First-principles data

Task: estimate the PBEsol result for NbRuCoAl (Pmmm).
Answer: volume 13.6 Å³/atom